Calculated properties

Task: estimate the r²SCAN+rVV10 result for SnCu3BiS4 (Cm).
Answer: volume of the conventional unit cell (Z = 2) 418.0 Å³ and volume per atom 23.22 Å³